Simulation summary

Task: estimate the DFT (LDA) result for cubic ordered ZnTe0.75Se0.25 (P-43m, No. 215).
Answer: formation enthalpy -0.47 eV/atom